Simulation summary

- Pt3Bi2Se2 [I213]: DFT (r2SCAN) elastic shear modulus 14.4 GPa, elastic modulus 40.6 GPa, Poisson's ratio 0.41, ρ 12.1 g cm⁻³, bulk modulus B 77.5 GPa, universal anisotropic index 1.2
- Br8 Ir1 K1 Tl2 [P2/m]: r2SCAN+rVV10 plasma frequency 1.27 eV, rms band velocity at the Fermi level 2.01 ×10⁵ m/s, interconnect figure of merit ρλ 65.2 ×10⁻¹⁶ Ω m², minimum plasma frequency 1.13 eV, largest principal value of ω_p 1.44 eV, ρλ along the most favorable axis 51.9 ×10⁻¹⁶ Ω m²
- L12 Pt₃Ag, dilute solid solution of aluminum: DFT (r2SCAN) (remark: it replaces Ag; with a chemical potential of -0.16 eV for the replaced atom) solution energy E_sol (elemental solute reference) -2.95 eV
- Nb1 O6 Pb1 Ta1 [P1̄], P1̄ site ordering, fraction of unlike pairs = 67%: DFT (r2SCAN) (remark: doubtful) reciprocal of the direction-averaged inverse hole effective mass 0.735 m_e